When B₃H₁₂Pu [Fm3̄c] is calculated with r²SCAN, the largest spin moment within a sphere is 4.41 μB. We ran HSE06+D3(BJ) on STeW [R3m] ((0001) biaxial strain, ε = -1%) and found that its computed smallest direct gap is 2.145 eV.